DFT results

Calculations on Ti4In2CN (P-3m1) with r2SCAN yield an E_hull of 0.0 meV/atom, an E_coh of 5.50 eV per atom, a total density of states (TDOS) at EF of 0.42 per eV per atom, an unenhanced Sommerfeld coefficient γ of 8.00 mJ/(mol K²) and a density of 6.32 g cm⁻³.
Calculations on Cu5In (Cmmm) with r2SCAN yield an E_hull of 41 meV/atom, an E_coh of 3.62 eV per atom, a total density of states (TDOS) at EF of 0.30 per eV per atom, an unenhanced Sommerfeld coefficient γ of 4.32 mJ/(mol K²) and a density of 9.18 g cm⁻³.